Simulation summary

- NbB2 (I41/amd): DFT (LDA) density 7.10 g/cm³, energy above competing phases 16 meV/atom, states at Fermi level 0.33 per eV per atom [experiment: NbB2 (hexagonal, P6/mmm): density = 6.97 g/cm³]